DFT results

Within r2SCAN, TlOCl in Pmmn is found to have a cell volume (6 atoms) of 132.0 Å³.
Within revPBE+D3, L21 Ni2MnGa is found to have a cell volume of 187.2 Å³ and a number of atoms in the cell of 16.
Within r2SCAN, Cs2Sn2O3 in Pnma is found to have a cell volume of 777.6 Å³, a number of formula units Z of 4 and a volume per atom of 27.77 Å³.
MnCoGa in P-3m1 was studied in r2SCAN, where its cell volume equals 76.38 Å³ and its number of formula units Z equals 2.